Computed values

Crystal, Symmetry, Method, Volume [Å³ per atom]
Os3Al2Ge3, P-4n2, DFT-r2SCAN, 15